DFT results

## LaIr2Al3 (Cmcm)
DFT-r2SCAN results
magnetic moment: 0.00 μB per formula unit

## PbCuBS3 (P213)
r2SCAN+rVV10 results
total spin moment: 0.00 μB per formula unit

## CaZnS2 (Cmc21)
DFT-r2SCAN results
magnetic moment per formula unit: 0.00 μB

## Ba5Ru2O10 (P63/mmc)
DFT-r2SCAN results
net magnetic moment: 0.00 μB per formula unit

## PbIn2O4 (Pnma)
DFT-r2SCAN results
total magnetic moment: 0.00 μB per formula unit

## Sr2MnSnCl8 (P2/m)
r2SCAN+U+rVV10 results
total magnetic moment per formula unit: 0.00 μB

## Ir7Ga8 (Pmmm)
DFT-r2SCAN results
total spin moment per formula unit: 0.00 μB

## silicon diselenide (SiSe2) (P21/c)
r2SCAN+D4 results
total spin moment per formula unit: 0.00 μB

## SrGeN2 (I-42d)
DFT-PBEsol results
net magnetic moment: 0.00 μB per formula unit

## Ba3V2O8 (R-3m)
DFT-r2SCAN results
magnetic moment: 0.00 μB per formula unit

## Pu4BiN3 (Pm-3m)
DFT-r2SCAN results
remark: another spin order may be lower
magnetic moment per formula unit: 20.00 μB

## CaLa2Bi2HfO4 (Amm2)
DFT-r2SCAN results
total magnetic moment: 0.00 μB per formula unit

## Na2Pb2S3 (I213)
r2SCAN+rVV10 results
total magnetic moment: 0.00 μB per formula unit

## Co14Ni (P42/mnm)
DFT-r2SCAN results
total spin moment per formula unit: 26.76 μB

## BaAl(BO3)F2 (P-62c)
DFT-r2SCAN results
total spin moment: 0.00 μB/formula unit

## V5Mn (Cmmm)
DFT-r2SCAN results
net magnetic moment: 0.00 μB per formula unit

## CsZnH3 (Immm)
r2SCAN+rVV10 results
total spin moment: 0.00 μB per formula unit

## MgZrSnO4 (Pc)
r2SCAN+rVV10 results
magnetic moment: 0.00 μB/formula unit

## Fe4Ga4SiGe (C2/m)
DFT-r2SCAN results
remark: not the ground state
magnetic moment per formula unit: 8.00 μB

## ZrCu6Ga6 (Immm)
DFT-r2SCAN results
magnetic moment: 0.00 μB per formula unit

## Co3SbO6 (R3)
r2SCAN+U results
total spin moment: 0.00 μB per formula unit

## rock-salt cesium fluoride
DFT-HSE06 results
net moment: 0.00 μB/formula unit

## VSSe (P-6m2)
DFT (LDA) results
total spin moment: 0.48 μB/formula unit

## magnesium azide (Mg(N3)2) (Fd-3m)
DFT-r2SCAN results
net magnetic moment: 0.00 μB per formula unit